First-principles data

[r²SCAN] TaAu3Ni (C2/c): mean distance from the Ta site to its 12 nearest neighbours = 2.821 Å